| compound | space group | functional | result |
|---|---|---|---|
| C3ClO3Tc | I-43m | r2SCAN+rVV10 | per-atom electron population of the occupied Tc(4d) states 6.0; band center ε_4d − E_VBM of occupied Tc states -1.74 eV; per-atom electron population of the occupied C(2p) states 2.1; band center ε_2p − E_VBM of occupied C states -5.25 eV; per-atom electron population of the occupied O(2p) states 4.4; band center ε_2p − E_VBM of occupied O states -5.43 eV |
| Ba8O14PtSi2 | C2/m | r2SCAN | per-atom electron population of the occupied O(2p) states 5.2; band center ε_2p − E_VBM of occupied O states -2.72 eV |
| intermetallic Ba2AgZn4Ga3 | P-4m2 | r2SCAN | per-atom electron population of the occupied Ga(4s) states 1.6; Ga 4s-band center vs. EF (occupied states) -5.98 eV; per-atom electron population of the occupied Ga(4p) states 3.3; Ga 4p-band center vs. EF (occupied states) -2.02 eV |
| MgCoMn3O8 | C2/m | r2SCAN+U | per-atom electron population of the occupied Co(3d) states 7.0; band center ε_3d − E_VBM of occupied Co states -3.94 eV; per-atom electron population of the occupied Mn(3d) states 4.8; band center ε_3d − E_VBM of occupied Mn states -4.64 eV; per-atom electron population of the occupied O(2p) states 5.0; band center ε_2p − E_VBM of occupied O states -3.92 eV |
| calcium hafnium oxide CaHf7O15 | P-1 | r2SCAN | per-atom electron population of the occupied Hf(5d) states 1.7; band center ε_5d − E_VBM of occupied Hf states -3.42 eV; per-atom electron population of the occupied O(2p) states 5.0; band center ε_2p − E_VBM of occupied O states -2.38 eV |
| Rb2EuMgBi2 | P-4m2 | r2SCAN+rVV10 | per-atom electron population of the occupied Rb(4p) states 6.0; band center ε_4p − E_VBM of occupied Rb states -12.85 eV; per-atom electron population of the occupied Eu(5d) states 1.7; per-atom electron population of the occupied Eu(4f) states 6.9; band center ε_4f − E_VBM of occupied Eu states -0.04 eV; per-atom electron population of the occupied Bi(6s) states 1.7 |
| sodium barium uranium oxide NaBa4U3O12 | Im-3m | r2SCAN+U | per-atom electron population of the occupied O(2p) states 4.8; band center ε_2p − E_VBM of occupied O states -3.22 eV |
| lutetium thallium nitride Lu3TlN | Pm-3m | r2SCAN | per-atom electron population of the occupied Tl(6p) states 2.5; Tl 6p-band center vs. EF (occupied states) -2.44 eV; per-atom electron population of the occupied N(2p) states 4.1; N 2p-band center vs. EF (occupied states) -4.77 eV |
| intermetallic LaRuPd2Al4 | R-3m | r2SCAN | per-atom electron population of the occupied La(5d) states 2.2; La 5d-band center vs. EF (occupied states) -1.61 eV; per-atom electron population of the occupied La(4f) states 0.1; La 4f-band center vs. EF (occupied states) -1.25 eV; per-atom electron population of the occupied Ru(4d) states 7.7; Ru 4d-band center vs. EF (occupied states) -2.69 eV |
| Sc4Pd2CuZn | R-3m | r2SCAN | per-atom electron population of the occupied Sc(3d) states 1.9; Sc 3d-band center vs. EF (occupied states) -2.01 eV; per-atom electron population of the occupied Pd(4d) states 9.3; Pd 4d-band center vs. EF (occupied states) -3.66 eV; per-atom electron population of the occupied Cu(3d) states 9.7; Cu 3d-band center vs. EF (occupied states) -3.29 eV |
| intermetallic Zr2Ni5Rh | Pbam | r2SCAN | per-atom electron population of the occupied Zr(4d) states 3.2; Zr 4d-band center vs. EF (occupied states) -3.01 eV; per-atom electron population of the occupied Ni(3d) states 8.8; Ni 3d-band center vs. EF (occupied states) -1.81 eV; per-atom electron population of the occupied Rh(4d) states 8.4; Rh 4d-band center vs. EF (occupied states) -2.84 eV |
| ordered Cs0.5Li0.5GdO2 | Cmcm | r2SCAN | per-atom electron population of the occupied O(2p) states 5.0; band center ε_2p − E_VBM of occupied O states -1.32 eV |
| hafnium germanide Hf2Ge | I4/mcm | r2SCAN | per-atom electron population of the occupied Hf(5d) states 3.1; Hf 5d-band center vs. EF (occupied states) -1.68 eV; per-atom electron population of the occupied Ge(4s) states 1.2; Ge 4s-band center vs. EF (occupied states) -9.19 eV; per-atom electron population of the occupied Ge(4p) states 3.0; Ge 4p-band center vs. EF (occupied states) -3.35 eV |
| Ba3Pb2(BO3)3Br | C2221 | r2SCAN | per-atom electron population of the occupied Ba(5p) states 5.9; band center ε_5p − E_VBM of occupied Ba states -11.41 eV; per-atom electron population of the occupied Pb(6s) states 1.8; band center ε_6s − E_VBM of occupied Pb states -5.80 eV; per-atom electron population of the occupied Pb(6p) states 1.0; band center ε_6p − E_VBM of occupied Pb states -3.27 eV |
| lithium strontium copper arsenide Li2SrCu2As2 | R-3m | r2SCAN | per-atom electron population of the occupied Cu(3d) states 9.8; Cu 3d-band center vs. EF (occupied states) -3.22 eV; per-atom electron population of the occupied As(4s) states 1.7; As 4s-band center vs. EF (occupied states) -11.48 eV; per-atom electron population of the occupied As(4p) states 4.7; As 4p-band center vs. EF (occupied states) -3.30 eV |
| SrPdPtSn | R3m | r2SCAN | per-atom electron population of the occupied Pd(4d) states 9.5; Pd 4d-band center vs. EF (occupied states) -2.98 eV; per-atom electron population of the occupied Pt(5d) states 9.2; Pt 5d-band center vs. EF (occupied states) -3.14 eV; per-atom electron population of the occupied Sn(5s) states 1.5; Sn 5s-band center vs. EF (occupied states) -8.01 eV |